Computed values

Task: estimate the PBEsol, at the excited state's structure result for Rb2GdScO4 (P2/c, #13).
Answer: Ce³⁺ 5d level depth below the CBM 0.05 eV